Simulation summary

Sr2Au4Ge3Bi [P-4m2] by DFT (r2SCAN) => electron occupation of the 6s subshell per bismuth atom 1.9, centroid of the occupied Bi 6s PDOS (E_F = 0) -11.08 eV, electron occupation of the 6p subshell per bismuth atom 3.5, centroid of the occupied Bi 6p PDOS (E_F = 0) -3.33 eV
CsRbZnSn [P21/m] by DFT (r2SCAN) => electron occupation of the 5p subshell per cesium atom 6.0, occupied Cs 5p band center relative to the valence band maximum -10.27 eV, electron occupation of the 4p subshell per rubidium atom 6.0, occupied Rb 4p band center relative to the valence band maximum -12.63 eV, electron occupation of the 3d subshell per zinc atom 10, occupied Zn 3d band center relative to the valence band maximum -7.13 eV
AcRu2B2 [Fddd] by DFT (r2SCAN) => electron occupation of the 2p subshell per boron atom 2.3, centroid of the occupied B 2p PDOS (E_F = 0) -3.11 eV
K2PbPuS4 [P2/m] by r²SCAN+rVV10 => electron occupation of the 3p subshell per potassium atom 6.0, occupied K 3p band center relative to the valence band maximum -13.50 eV, electron occupation of the 6s subshell per lead atom 1.9, occupied Pb 6s band center relative to the valence band maximum -6.40 eV, electron occupation of the 6p subshell per lead atom 1.5, electron occupation of the 6d subshell per plutonium atom 2.3
La2Mg3 [P4/mmm] by DFT (r2SCAN) => electron occupation of the 5d subshell per lanthanum atom 2.8, centroid of the occupied La 5d PDOS (E_F = 0) -1.11 eV, electron occupation of the 4f subshell per lanthanum atom 0.1, centroid of the occupied La 4f PDOS (E_F = 0) -0.63 eV
Y3GeN2 [P63/mmc] by DFT (r2SCAN) => electron occupation of the 2p subshell per nitrogen atom 4.1, centroid of the occupied N 2p PDOS (E_F = 0) -3.53 eV
AgAu4Zn2Al [R-3m] by DFT (r2SCAN) => electron occupation of the 4d subshell per silver atom 9.9, centroid of the occupied Ag 4d PDOS (E_F = 0) -4.90 eV, electron occupation of the 5d subshell per gold atom 9.7, centroid of the occupied Au 5d PDOS (E_F = 0) -5.21 eV, electron occupation of the 3d subshell per zinc atom 10, centroid of the occupied Zn 3d PDOS (E_F = 0) -7.89 eV
Mg2RhZn [Cmcm] by DFT (r2SCAN) => electron occupation of the 4d subshell per rhodium atom 9.0, centroid of the occupied Rh 4d PDOS (E_F = 0) -2.27 eV, electron occupation of the 3d subshell per zinc atom 10, centroid of the occupied Zn 3d PDOS (E_F = 0) -7.60 eV
Fr2LiAcBr6 [Fm-3m] by r²SCAN+rVV10 => electron occupation of the 6d subshell per actinium atom 1.8, electron occupation of the 5f subshell per actinium atom 0.5, occupied Ac 5f band center relative to the valence band maximum -0.73 eV, electron occupation of the 4p subshell per bromine atom 5.5, occupied Br 4p band center relative to the valence band maximum -0.98 eV
Mn2HfGe4O12 [P4/nbm] by r²SCAN+U => electron occupation of the 3d subshell per manganese atom 5.2, occupied Mn 3d band center relative to the valence band maximum -2.47 eV, electron occupation of the 5d subshell per hafnium atom 1.6, occupied Hf 5d band center relative to the valence band maximum -5.08 eV, electron occupation of the 4s subshell per germanium atom 0.5, occupied Ge 4s band center relative to the valence band maximum -8.98 eV
C4H14N2O10S2V [P-1] by r²SCAN+U+rVV10 => electron occupation of the 2p subshell per carbon atom 2.8, occupied C 2p band center relative to the valence band maximum -5.97 eV, electron occupation of the 2p subshell per oxygen atom 4.9, occupied O 2p band center relative to the valence band maximum -4.14 eV, electron occupation of the 3p subshell per sulfur atom 1.2, occupied S 3p band center relative to the valence band maximum -7.27 eV
Ti4IrIn [C2/m] by DFT (r2SCAN) => electron occupation of the 5p subshell per indium atom 2.7, centroid of the occupied In 5p PDOS (E_F = 0) -2.93 eV